At the r²SCAN level, PtTe (P63/mmc) (in the ZrTe lattice) shows an unscreened plasma energy in the basal plane of 5.527 eV, an orientationally averaged ρλ figure of merit of 9.743 10⁻¹⁶ Ω m², a basal-plane resistivity scaling figure of merit (ρ0λ) of 12.14 10⁻¹⁶ Ω m² and a c-axis resistivity–mean free path product of 6.983 10⁻¹⁶ Ω m².